r2SCAN meta-GGA run on AlTa3(PO4)6 in R3 finished: frequency of the most intense Raman mode = 1331 1/cm, percent area of the most intense Raman band = 17, scattering efficiency of the strongest Raman-active phonon = 66 ×10⁻⁹ per cm per sr, Raman efficiency summed over all modes = 390 ×10⁻⁹ per cm per sr, average high-frequency dielectric constant ε∞ = 2.99
r2SCAN meta-GGA run on zircon ScVO4 finished: frequency of the most intense Raman mode = 350 1/cm, percent area of the most intense Raman band = 24, scattering efficiency of the strongest Raman-active phonon = 490 ×10⁻⁹ per cm per sr, Raman efficiency summed over all modes = 2000 ×10⁻⁹ per cm per sr, average high-frequency dielectric constant ε∞ = 4.66
r2SCAN+rVV10 and r2SCAN run on trigonal WMo2Se4S2 in P3m1 finished: frequency of the most intense Raman mode = 248 1/cm, percent area of the most intense Raman band = 54, scattering efficiency of the strongest Raman-active phonon = 2300 ×10⁻⁹ per cm per sr, Raman efficiency summed over all modes = 4200 ×10⁻⁹ per cm per sr, average high-frequency dielectric constant ε∞ = 11.58
r2SCAN meta-GGA run on MgMoN2 in P63/mmc finished: frequency of the most intense Raman mode = 575 1/cm, percent area of the most intense Raman band = 86, scattering efficiency of the strongest Raman-active phonon = 4400 ×10⁻⁹ per cm per sr, Raman efficiency summed over all modes = 5100 ×10⁻⁹ per cm per sr, average high-frequency dielectric constant ε∞ = 11.16
r2SCAN meta-GGA run on orthorhombic magnesium mercury oxide Mg3HgO4 in Cmmm finished: frequency of the most intense Raman mode = 579 1/cm, percent area of the most intense Raman band = 56, scattering efficiency of the strongest Raman-active phonon = 480 ×10⁻⁹ per cm per sr, Raman efficiency summed over all modes = 850 ×10⁻⁹ per cm per sr, average high-frequency dielectric constant ε∞ = 4.16
r2SCAN+rVV10 and r2SCAN run on hexagonal sodium selenide Na2Se2 in P63/mmc finished: frequency of the most intense Raman mode = 252 1/cm, percent area of the most intense Raman band = 57, scattering efficiency of the strongest Raman-active phonon = 13000 ×10⁻⁹ per cm per sr, Raman efficiency summed over all modes = 23000 ×10⁻⁹ per cm per sr, average high-frequency dielectric constant ε∞ = 5.06